DFT results

Formula	Space group	Functional	Result
spinel tricobalt tetrasulfide	-	r2SCAN	volume of the conventional unit cell 844.5 Å³; number of atoms in the cell 56
tetragonal FrNaTe	P4/nmm	HSE06	volume of the conventional unit cell (6 atoms) 251.4 Å³
monoclinic LaVI₅O₁₆	P2₁/c	r²SCAN+D4	volume of the conventional unit cell 1399 Å³; number of atoms in the cell 92
cubic Li₃PS₄ (lithium orthothiophosphate)	P4̄3m	PET-OMAD-S (machine-learned potential)	volume of the conventional unit cell (8 atoms) 209.9 Å³
tetragonal PtPdNi₂Si₂	P4mm	vdW-DF2	volume of the conventional unit cell (6 atoms) 84.09 Å³
tetragonal Rb₂WOCl₅	I4mm	PET-OMat-S (machine-learned potential)	volume of the conventional unit cell (Z = 2) 534.7 Å³
orthorhombic Pb₂MgSnS₄	Pmm2	LDA	volume of the conventional unit cell 180.3 Å³; number of atoms in the cell 8
tetragonal Ba₂VO₄	I4/mmm	r²SCAN+U	volume of the conventional unit cell (Z = 2) 212.1 Å³
rhombohedral Li₆AuTl	R3̄m	r²SCAN+rVV10	volume of the conventional unit cell (hexagonal axes, 24 atoms) 397.0 Å³
orthorhombic Ti₄CoAl₇	Imm2	EAM (force field)	volume of the conventional unit cell 396.7 Å³; number of atoms in the cell 24
orthorhombic Ba₂SrCaS₄	Imma	PET-OMat-S+D3(BJ) (machine-learned potential)	volume of the conventional unit cell (32 atoms) 910.9 Å³
monoclinic Sb₄As₃Se	Pm	r²SCAN+rVV10	volume of the conventional unit cell 205.4 Å³; number of atoms in the cell 8
trigonal Ta₂Zr₂CN	P3m1	WC	volume of the conventional unit cell (6 atoms) 88.57 Å³
monoclinic Sc₈S₅O₇	C2	r2SCAN	volume of the conventional unit cell 648.6 Å³; number of atoms in the cell 40
monoclinic Na₂InGaGe₄N₈	Pc	r²SCAN+rVV10	volume of the conventional unit cell (32 atoms) 393.0 Å³
Nb4Ru5Pt	C2/m	PET-MAD-S 1.6 (machine-learned potential)	volume of the conventional unit cell (20 atoms) 311.1 Å³; volume per atom 15.56 Å³